First-principles data

La1 Mg3 Mn4 O12 (No. 204) by PBE+U => unit cell volume 414.4 Å³, number of atoms in the cell 40